Calculated properties

Calculations on monoclinic Na2Zn3(SeO3)4 (C2/c) with r2SCAN yield a Bader partial charge averaged over Na sites of 0.90 e, a Bader partial charge averaged over Zn sites of 1.38 e, a Bader partial charge averaged over Se sites of 2.05 e and a Bader partial charge averaged over O sites of -1.18 e.
With r2SCAN, we obtain for monoclinic NbCo2B2 (P21/m) a Bader partial charge averaged over Nb sites of 1.53 e, a Bader partial charge averaged over Co sites of -0.27 e and a Bader partial charge averaged over B sites of -0.49 e.
With r2SCAN, we obtain for monoclinic Ag4ZnIn (C2/m) a Bader partial charge averaged over Ag sites of -0.14 e, a Bader partial charge averaged over Zn sites of 0.20 e and a Bader partial charge averaged over In sites of 0.37 e.
With r2SCAN, we obtain for ScPd5In4 (P4/mmm) a Bader partial charge averaged over Sc sites of 1.64 e, a Bader partial charge averaged over Pd sites of -0.79 e and a Bader partial charge averaged over In sites of 0.57 e.
Calculations on orthorhombic LaCu5Si3 (Cmcm) with r2SCAN yield a Bader partial charge averaged over La sites of 1.54 e, a Bader partial charge averaged over Cu sites of -0.18 e and a Bader partial charge averaged over Si sites of -0.21 e.
Calculations on orthorhombic Li2PdRhF8 (Cmmm) with r2SCAN yield a Bader partial charge averaged over Li sites of 0.93 e, a Bader partial charge averaged over Pd sites of 1.60 e, a Bader partial charge averaged over Rh sites of 1.73 e and a Bader partial charge averaged over F sites of -0.65 e.
Calculations on orthorhombic V3Cr3B8 (Pmm2) with r2SCAN yield a Bader partial charge averaged over V sites of 1.27 e, a Bader partial charge averaged over Cr sites of 0.82 e and a Bader partial charge averaged over B sites of -0.78 e.
Calculations on Mg5Rh2AgIn2 (P4/mbm) with r2SCAN yield a Bader partial charge averaged over Mg sites of 1.47 e, a Bader partial charge averaged over Rh sites of -2.40 e, a Bader partial charge averaged over Ag sites of -1.77 e and a Bader partial charge averaged over In sites of -0.40 e.